Calculated properties

According to BEEF-vdW, neutral C in an interstitial position (C_i) in tetragonal Fe3ZnAl4 [No. 123] (32-atom supercell, referenced to the pure elements) (remark: doubtful: it includes the strain energy of another functional's geometry) has an energy of formation of 0.82 eV.
According to HSE06, a neutral vacant Na site (Va_Na) in tetragonal Na2PdH4 [No. 139] (28-atom supercell, referenced to the pure elements) (remark: doubtful: it includes the strain energy of another functional's geometry) has an energy of formation of 4.31 eV.
According to r2SCAN, a neutral vacant As site (Va_As) (site 3 of 5) in monoclinic In4Ga2PAs5 [No. 6] (24-atom supercell, referenced to the pure elements) has an energy of formation of 2.75 eV.
According to HSE06, a neutral vacant Pd site (Va_Pd) in orthorhombic Y5Pd2Ag [No. 69] (32-atom supercell, referenced to the pure elements) (remark: doubtful: it includes the strain energy of another functional's geometry) has an energy of formation of 2.77 eV.
According to optB86b-vdW, a neutral Te antisite on the Pb site (Te_Pb) in monoclinic PbCdSn2Te4 [No. 10] (32-atom supercell, referenced to the pure elements) (remark: doubtful: it includes the strain energy of another functional's geometry) has an energy of formation of 1.22 eV.
According to r2SCAN, a neutral Ti vacancy in La4Ti3O12 [R-3] (site 6c at 0 0 0.42, Ti-rich) has an energy of formation of 13.48 eV.
According to r2SCAN+D3(BJ)-ATM, a neutral vacant As site (Va_As) (site 3 of 3) in tetragonal InGa4As5 [No. 119] (30-atom supercell, referenced to the pure elements) (remark: doubtful: it includes the strain energy of another functional's geometry) has an energy of formation of 3.86 eV.
At the PET-OMAD-S (machine-learned potential) level, a neutral Pt antisite on the Al site (Pt_Al) in trigonal HfPtAl [No. 157] (27-atom supercell, referenced to the pure elements) shows an energy of formation of -0.30 eV.